DFT results

Y5ScSb6 (space group C2/m) | r2SCAN+rVV10 | unit cell volume 692.2 Å³ | number of formula units Z 2
Mg1 Mn1 Te2 (space group P-4m2) | r2SCAN (remark: not the ground state) | unit cell volume 131.4 Å³ | number of formula units Z 1 | volume per atom 32.85 Å³